Computed values

CsSbCl6 (cesium hexachloroantimonate) (space group R-3, no. 148) by r²SCAN+rVV10 -> electron effective mass 2.10 electron masses
AgI (silver iodide) (space group F-43m, no. 216) by DFT (PBEsol) -> electron effective mass 0.15 electron masses; vs observed: AgI (phase not stated): electron mass = 0.53 m_e (weighted average over directions)
Mg4TeSe3 (space group Cm, no. 8) by DFT-LDA -> electron effective mass 0.19 electron masses
KTaO3 (space group Pm-3m) by DFT (r2SCAN) -> electron effective mass 0.46 electron masses; vs observed: electron mass = 0.8 m_e (perovskite, density-of-states, Seebeck coefficient)
LiGaSi2O6 (space group C2/c) by DFT (r2SCAN) -> electron effective mass 0.46 electron masses
Pb3CdTe4 (space group R-3m, no. 166) by DFT (PBE) -> electron effective mass 0.13 electron masses
8H-zinc sulphide by DFT (r2SCAN) -> electron effective mass 0.21 electron masses; vs observed: ZnS (hexagonal (C6v)): electron mass = 0.28 m_e (single crystal)
CdI2-type germanium diiodide by r²SCAN+rVV10 -> electron effective mass 0.34 electron masses